Calculations on holes in K2AgNbS4 (space group Fddd) with r2SCAN+SOC yield a maximum PF/τ at 300 K of 10 ×10¹⁰ W/(m K² s), a maximum PF/τ at 600 K of 24 ×10¹⁰ W/(m K² s) and a maximum PF/τ at 900 K of 35 ×10¹⁰ W/(m K² s).
With HSE06+SOC, we obtain for free holes in Sr2ZnO3 (space group No. 62) a maximum PF/τ at 300 K of 9.5 ×10¹⁰ W/(m K² s) and a maximum PF/τ at 900 K of 22 ×10¹⁰ W/(m K² s).
With HSE06+SOC, we obtain for conduction-band electrons in LaBiF6 (space group No. 38) a maximum PF/τ at 300 K of 6.8 ×10¹⁰ W/(m K² s), a maximum PF/τ at 600 K of 16 ×10¹⁰ W/(m K² s) and a maximum PF/τ at 900 K of 26 ×10¹⁰ W/(m K² s).
With HSE06+SOC, we obtain for holes in MgAl2O4 spinel (space group Fd-3m) a maximum PF/τ at 300 K of 34 ×10¹⁰ W/(m K² s), a maximum PF/τ at 600 K of 47 ×10¹⁰ W/(m K² s) and a maximum PF/τ at 900 K of 50 ×10¹⁰ W/(m K² s).
With r2SCAN+SOC, we obtain for conduction-band electrons in CsMo3Se3 (space group No. 176) (remark: The undoped crystal's own electrons and holes change the coefficient by 10 μV/K or more up to 10²⁰ per cm³ at 300 K, up to 10²⁰ at 600 K and up to 10²¹ at 900 K, and the second set's often at heavier doping and lower temperature too. Those values hang on the gap, and on giving electrons and holes the same relaxation time. r2SCAN usually makes a gap too narrow. HSE06 gives these bands a gap of 0.02 eV) a maximum PF/τ at 600 K of 1.0 ×10¹⁰ W/(m K² s) and a maximum PF/τ at 900 K of 1.5 ×10¹⁰ W/(m K² s).
Calculations on conduction-band electrons in β′-arsenic(III) telluride (space group No. 11) with r2SCAN+SOC (remark: The undoped crystal's own electrons and holes change the coefficient by 10 μV/K or more up to 10¹⁹ per cm³ at 600 K and up to 10²⁰ at 900 K, and the second set's often at heavier doping and lower temperature too. Those values hang on the gap, and on giving electrons and holes the same relaxation time. r2SCAN usually makes a gap too narrow. In the DFT code and without spin-orbit coupling, HSE06 gives these bands a gap of 0.62 eV) yield a maximum PF/τ at 300 K of 11 ×10¹⁰ W/(m K² s), a maximum PF/τ at 600 K of 32 ×10¹⁰ W/(m K² s) and a maximum PF/τ at 900 K of 49 ×10¹⁰ W/(m K² s).
With r2SCAN+SOC, we obtain for conduction-band electrons in Zn3BeSe4 (space group No. 121) a maximum power factor per unit relaxation time (PF/τ) for Seebeck magnitudes ≥ 100 μV/K at 900 K of 7.9 ×10¹⁰ W/(m K² s).
With HSE06+SOC, we obtain for electrons in Ba2SrF6 (space group Immm) a maximum power factor per unit relaxation time (PF/τ) for Seebeck magnitudes ≥ 100 μV/K at 900 K of 15 ×10¹⁰ W/(m K² s).
Calculations on conduction-band electrons in stronadelphite (S-FAP) with HSE06+SOC yield a maximum PF/τ at 300 K of 2.9 ×10¹⁰ W/(m K² s), a maximum PF/τ at 600 K of 7.8 ×10¹⁰ W/(m K² s) and a maximum PF/τ at 900 K of 14 ×10¹⁰ W/(m K² s).
With HSE06+SOC, we obtain for free holes in double perovskite Ba2YSbO6 a maximum PF/τ at 300 K of 34 ×10¹⁰ W/(m K² s), a maximum PF/τ at 600 K of 60 ×10¹⁰ W/(m K² s) and a maximum PF/τ at 900 K of 70 ×10¹⁰ W/(m K² s).
Calculations on conduction-band electrons in SrZn2Sb2 (space group No. 164) with HSE06+SOC yield a maximum PF/τ at 300 K of 7.4 ×10¹⁰ W/(m K² s), a maximum PF/τ at 600 K of 26 ×10¹⁰ W/(m K² s) and a maximum PF/τ at 900 K of 51 ×10¹⁰ W/(m K² s).
Calculations on holes in strontianite (SrCO3) (space group Pnma) with HSE06+SOC yield a maximum PF/τ at 300 K of 18 ×10¹⁰ W/(m K² s), a maximum PF/τ at 600 K of 31 ×10¹⁰ W/(m K² s) and a maximum PF/τ at 900 K of 37 ×10¹⁰ W/(m K² s).
With r2SCAN+SOC, we obtain for holes in Sr3Lu4O9 (space group R32) (remark: The holes are so heavy that they may hop rather than move in bands, which the calculation assumes) a maximum PF/τ at 300 K of 5.7 ×10¹⁰ W/(m K² s), a maximum PF/τ at 600 K of 7.6 ×10¹⁰ W/(m K² s) and a maximum PF/τ at 900 K of 8.1 ×10¹⁰ W/(m K² s).
Calculations on free holes in C4H7ClN2Na2O4S (space group No. 74) with HSE06+SOC yield a maximum PF/τ at 300 K of 6.8 ×10¹⁰ W/(m K² s), a maximum PF/τ at 600 K of 9.9 ×10¹⁰ W/(m K² s) and a maximum PF/τ at 900 K of 12 ×10¹⁰ W/(m K² s).
With r2SCAN+SOC, we obtain for free holes in Ca2ZnMoO6 (space group No. 14) a maximum PF/τ at 300 K of 37 ×10¹⁰ W/(m K² s), a maximum PF/τ at 600 K of 49 ×10¹⁰ W/(m K² s) and a maximum PF/τ at 900 K of 49 ×10¹⁰ W/(m K² s).
Calculations on electrons in Mg15ZnO16 (space group P4/mmm) with r2SCAN+SOC yield a maximum PF/τ at 300 K of 2.5 ×10¹⁰ W/(m K² s), a maximum PF/τ at 600 K of 7.0 ×10¹⁰ W/(m K² s) and a maximum PF/τ at 900 K of 12 ×10¹⁰ W/(m K² s).